Computed values

Task: estimate the r2SCAN+U result for NiTi4(PO4)6 (space group R-3, No. 148).
Answer: Pugh's ratio B/G 1.98, longitudinal acoustic velocity 7.97 km s⁻¹, sound velocity vT (shear mode) 4.38 km s⁻¹, average sound velocity 4.89 km s⁻¹, Debye temperature (ΘD) 628 K and minimum lattice thermal conductivity κ_min 1.7 W/(m·K)

Task: estimate the DFT-r2SCAN result for the Cl-Y pair (Cl_O–Y_Zr) in baddeleyite (zirconia).
Answer: pair binding energy (Cl_O^+ + Y_Zr^- -> (Cl_O-Y_Zr)^0, energy released on pairing) 0.48 eV and pair binding energy (Cl_O^0 + Y_Zr^- -> (Cl_O-Y_Zr)^-, energy released on pairing) 0.38 eV

Q: What does PBEsol+DMFT at 600 K with a fixed double counting, paramagnetic give for CrRh5 intermetallic (space group Cmmm, No. 65)?
A: The DMFT gap in the paramagnetic phase is 0.0 eV, the effective mass enhancement from dynamical mean-field theory is 1.77, the DMFT Sommerfeld coefficient per mole of formula units is 31.8 mJ/(mol K²), the highest DMFT-calculated instantaneous local moment along the quantization axis is 2.56 μB and the maximum persistent local magnetic moment along one axis in the paramagnetic state (DMFT) is 1.43 μB.

Q: What does DFT-r2SCAN give for La17Al4Si9N33 (space group F-43m, No. 216)?
A: The hull distance is 3 meV per atom, the cohesive energy (E_coh) is 6.05 eV atom⁻¹ and the volumetric mass density is 5.79 g cm⁻³.

Task: estimate the r2SCAN+SOC result for hole carriers in Ge3Sb2O9 (space group P63/m, No. 176).
Answer: thermoelectric power at 300 K and a carrier density of 1e+18 cm⁻³ 554 μV K⁻¹, thermoelectric power at 300 K and a carrier density of 1e+19 cm⁻³ 357 μV K⁻¹, thermoelectric power at 300 K and a carrier density of 1e+20 cm⁻³ 173 μV K⁻¹ and thermoelectric power at 300 K and a carrier density of 1e+21 cm⁻³ 55 μV K⁻¹

Q: What does HISS+SOC give for the (110) surface plane of rubidium thallium oxide (RbTlO) (space group C2/m, No. 12) (10.6 Å slab)?
A: The VBM depth below vacuum is 3.52 eV.

Q: What does r2SCAN+rVV10 with independent particles and HSE06's gap give for BiScSe3 (space group Pnma) (gap: HSE06, wavelength: 589, thickness: 500)?
A: The polarization anisotropy of the absorption onset is 0.16 eV, the abs. coeff. (589 nm) is 1.38 per μm, the photovoltaic efficiency limit for an absorber thickness of 500 nm is 17.8 % and the IPA optical dielectric constant is 9.94.

Task: estimate the rVV10 result for an isolated sheet of calcium lead bromide (CaPb2Br6) (space group C2/m, No. 12) (N = 2 layers).
Answer: cleavage energy Ecl 0.28 J/m^2